Calculated properties

sodium metaborate (space group R-3c, no. 167), temperature: 300 | Boltzmann equation in PET-MAD, on a structure that the potential relaxed and DFT didn't | coherence fraction κ_C/κ_L at room temperature (MLIP, BTE): 40.00 % | fraction of the scattering of heat-carrying phonons arising from four-phonon (4ph) processes at room temperature in a Boltzmann transport calculation with a machine learning interatomic potential (MLIP): 19.0 % | phonon mean free path at 50% cumulative lattice thermal conductivity at room temperature (BTE, machine-learning potential): 3.3 nm | aa component of the lattice thermal conductivity tensor at room temperature (phonon Boltzmann equation, ML interatomic potential): 1.22 W/(m·K) | b-axis lattice thermal conductivity at room temperature (machine-learned interatomic potential, phonon BTE): 1.22 W/(m·K) | MLIP-based BTE lattice thermal conductivity along c at room temperature: 1.00 W/(m·K)